Computed values

According to DFT-HSE06, hexagonal C1 Co1 Ga1 Mo1 in P6₃mc has a cell volume (8 atoms) of 92.88 Å³.
At the AM05 level, hexagonal As2 Cu1 Ni1 Sr2 in P-6m2 shows a cell volume of 129.0 Å³ and a number of formula units Z of 1.